Calculated properties

With r²SCAN, we obtain for BaPdSb2 [Cmcm] a unit-cell volume (Z = 4) of 455.6 Å³.

Calculations on AuCu2CoReGe [Cm, #8] with r²SCAN yield a unit-cell volume (Z = 24) of 1993 Å³.

With PET-MAD-S 1.6+D3(BJ) (machine-learned potential), we obtain for CsClF [I4/mmm, #139] a unit-cell volume of 338.9 Å³, a number of formula units Z of 4 and a volume per atom of 28.24 Å³.

With r2SCAN+rVV10, we obtain for Ba(N3)2 [P21/m] a unit-cell volume (14 atoms) of 222.2 Å³ and a volume per atom of 15.87 Å³.

With r²SCAN, we obtain for Na3BiO4 [P2/c] a unit-cell volume (16 atoms) of 207.2 Å³ and a volume per atom of 12.95 Å³.

Calculations on the Re-Ga compound Re3Ga [Fm-3m, #225] with r2SCAN-L yield a unit-cell volume (Z = 4) of 234.7 Å³ and a volume per atom of 14.67 Å³.

Calculations on NiAuF6 (nickel gold fluoride) [R-3, #148] with r2SCAN+U yield a unit-cell volume (hexagonal axes) of 301.0 Å³, a number of atoms in the cell of 24 and a volume per atom of 12.54 Å³.

Calculations on BaPbZr2O6 (barium lead zirconium oxide) [Amm2, #38] with GGA-PBEsol yield a unit-cell volume (20 atoms) of 291.1 Å³.

With PET-OMAD-S (machine-learned potential), we obtain for SiGe [P-6m2, #187] a unit-cell volume of 84.88 Å³, a number of formula units Z of 2 and a volume per atom of 21.22 Å³.

With SevenNet-0 (machine-learned potential), we obtain for the Ti-Fe-Cd compound TiFe2Cd [P4/mmm, #123] (remark: doubtful: it relaxed to a cell whose proportions differ from the given one's by over 8%) a unit-cell volume (4 atoms) of 58.53 Å³.

Calculations on TiRuAl [Cmcm] with MACE-MPA-0 (machine-learned potential) yield a unit-cell volume (Z = 4) of 183.0 Å³.

Calculations on the Mg-In-Al compound Mg5In2Al [I4/mmm, #139] with r²SCAN yield a unit-cell volume (Z = 2) of 347.7 Å³.

With PET-OMat-S (machine-learned potential), we obtain for antiperovskite InSc3N a unit-cell volume of 89.48 Å³ and a number of atoms in the cell of 5.

Calculations on Zr2SnSe3Te3 [Cm, #8] with BEEF-vdW yield a unit-cell volume of 570.0 Å³ and a number of atoms in the cell of 18.

Calculations on Y5Ni2Bi [I4/mcm] with r²SCAN yield a unit-cell volume (32 atoms) of 801.0 Å³ and a volume per atom of 25.03 Å³.

With HISS, we obtain for Co4CuAgAl2 [Cmmm] a unit-cell volume of 215.7 Å³ and a number of formula units Z of 2.

With PET-MAD-S 1.6+D3(BJ) (machine-learned potential), we obtain for PoTe3Se8 [C2, #5] a unit-cell volume (24 atoms) of 697.8 Å³ and a volume per atom of 29.07 Å³.

Calculations on the Li-Pt-Cd compound LiPtCd2 [Fm-3m, #225] with r²SCAN yield a unit-cell volume (Z = 4) of 273.3 Å³.

Calculations on AlGaZnCu2Se5 [P1, #1] with r²SCAN yield a unit-cell volume of 219.3 Å³ and a number of atoms in the cell of 10.

With rev-vdW-DF2, we obtain for Pt a unit-cell volume (4 atoms) of 62.07 Å³.

With PBE+D3, we obtain for brucite MgO2H2 a unit-cell volume of 39.85 Å³ and a number of formula units Z of 1.

Calculations on Pb2SnGe (lead tin germanide) [P-4m2, #115] with GGA-PBEsol yield a unit-cell volume of 139.1 Å³ and a number of formula units Z of 1.

Calculations on the Ru-Rh-Pt compound Ru3Rh6Pt2 [P-1, #2] with r²SCAN yield a unit-cell volume (11 atoms) of 153.1 Å³.

Calculations on anti-CdI2-type Ta2C with r2SCAN+SOC yield a unit-cell volume (Z = 1) of 41.35 Å³.